Computed values

| Formula | Space group | Functional | Result |
|---|---|---|---|
| Ba3Pd2 | R-3 | r²SCAN | bulk modulus K 21 GPa |
| ordered Cd2PbSe1.5S0.5Te | C2 | PBE0-1/3 | computed minimum direct energy gap 2.857 eV |
| CsLiGeP2 | C2/m | r2SCAN+rVV10 | 5p orbital population per Cs atom (occupied states) 5.9; cesium 5p band centre (filled states only, valence band top at zero) -9.56 eV; 4s orbital population per Ge atom (occupied states) 1.3; germanium 4s band centre (filled states only, valence band top at zero) -9.80 eV; 4p orbital population per Ge atom (occupied states) 2.4; 3p orbital population per P atom (occupied states) 4.1 |
| Sc12Fe6In | Im-3 | r²SCAN | 5p orbital population per In atom (occupied states) 3.1; In 5p-band center vs. E_F (occupied states) -1.81 eV |